DFT results

We ran hybrid DFT (HSE06) on ZnBeS2 (space group I-42d) (temperature: 300) and found that its κ<sub>L</sub>,c (300 K, BTE, HSE06) is 20.92 W/(m K) and its κ<sub>L</sub> enhancement of the isotopically pure crystal over natural abundance at room temperature in HSE06 is 5.0 %.

We ran hybrid DFT (HSE06) on tetragonal ZnAu<sub>2</sub>GeS<sub>4</sub> (space group P-4, No. 81) (temperature: 300) and found that its κ<sub>L</sub>,c (300 K, BTE, HSE06) is 6.58 W/(m K).